Crystal & Space group & System & Theory & Remark & Result \\
\hline
La2W2O9 & No. 2 & Na atom occupying a La lattice site (site 1 of 2), site fraction 1/4 & SCAN+rVV10 & doubtful: the run may have ended in a false, metastable or unconverged electronic or spin state & maximum spin magnetic moment on a single atom 0.001 μ_B \\
EuOBr & No. 129 & +0.8% uniaxial strain parallel to [001] & MGGAC & - & maximum spin magnetic moment on a single atom 5.907 μ_B \\
CsRb3Cu2O4 & No. 38 & - & DFT-HSE06 & - & maximum spin magnetic moment on a single atom 0.488 μ_B \\
NbCoSe2 & No. 115 & - & HSEsol & - & maximum spin magnetic moment on a single atom 1.800 μ_B \\
FeInO4 & No. 109 & - & DFT-r2SCAN & - & maximum spin magnetic moment on a single atom 2.357 μ_B \\
Ba2CoN2 & - & thin (001)-oriented layer, thickness ≈ 13 Å, indices referred to the ordered cell, O substituted for the outermost N & DFT-HSE06 & - & maximum spin magnetic moment on a single atom 1.707 μ_B \\
MoZnInF6 & No. 149 & neutral In interstitial, 27-site supercell & DFT-PBEsol & - & maximum spin magnetic moment on a single atom 1.908 μ_B \\
CdMnSe2 & No. 8 & biaxially strained by +1.6% in the (001) plane, cell otherwise fixed & DFT (LDA) & - & maximum spin magnetic moment on a single atom 4.088 μ_B \\
Ba2FeTaO6 & No. 123 & P4/mmm-ordered, unlike-pair fraction 67% & mBEEF & not the ground state & maximum spin magnetic moment on a single atom 4.145 μ_B \\
Na2Li2IrO4 & No. 12 & - & DFT-PBEsol & - & maximum spin magnetic moment on a single atom 0.504 μ_B \\
(100)-oriented Tl2MnSiSe4 surface & No. 121 & 11.9 Å thick film & DFT-HSE06 & not the ground state & maximum spin magnetic moment on a single atom 4.568 μ_B \\
CoCr2TiSe6 & No. 146 & - & DFT-r2SCAN & - & maximum spin magnetic moment on a single atom 3.050 μ_B \\
BaOsFeO6 & No. 149 & - & DFT-PBEsol & doubtful & maximum spin magnetic moment on a single atom 1.272 μ_B \\
MnTa2F12 & - & two-dimensional structure & DFT-r2SCAN & - & maximum spin magnetic moment on a single atom 4.434 μ_B \\
(10-10)-oriented Rb2LiCrBr6 surface & No. 164 & 12.6 Å thick film & DFT-PBEsol & - & maximum spin magnetic moment on a single atom 2.857 μ_B \\
Sr2NiF6 & No. 164 & - & DFT-r2SCAN & - & maximum spin magnetic moment on a single atom 1.742 μ_B \\
FeCuAl & No. 129 & spin spiral, turn angle 90° & DFT-PBEsol & - & maximum spin magnetic moment on a single atom 1.533 μ_B; relative energy ΔE (FM start = 0) 151.3 meV per Fe atom; density of states within about 0.4 eV of the Fermi energy 0.770 states/eV per atom \\
Fe2GaSi & No. 123 & neutral N in an interstitial position, 32-site supercell & DFT-HSE06 & - & maximum spin magnetic moment on a single atom 0.009 μ_B \\
ZrV2SeS5 & No. 8 & - & HSE12 & - & maximum spin magnetic moment on a single atom 1.250 μ_B \\
ScCr8CoSi2 & No. 141 & - & DFT-PBE & - & maximum spin magnetic moment on a single atom 0.720 μ_B \\
Sr2CoZnO2Se2 & No. 156 & -1% uniaxial strain parallel to [11-20] & LC-ωPBE & not the ground state & maximum spin magnetic moment on a single atom 2.571 μ_B \\
BiTl2FeO6 & No. 1 & spin spiral, turn angle 120° & DFT-r2SCAN & - & maximum spin magnetic moment on a single atom 3.872 μ_B; relative energy ΔE (FM start = 0) -20.16 meV per Fe atom \\
Mn2SnF6 & No. 162 & - & DFT (LDA) & - & maximum spin magnetic moment on a single atom 4.846 μ_B \\
YMoO3 & Pnma & - & DFT-r2SCAN & not the ground state & maximum spin magnetic moment on a single atom 1.911 μ_B \\
paramontroseite VO2 & - & - & DFT-HSE06 & - & maximum spin magnetic moment on a single atom 0.883 μ_B \\